Simulation summary

r²SCAN+rVV10 gives NaCaP in F-43m, No. 216 a magnetic moment per atom of 0.00 μB/atom.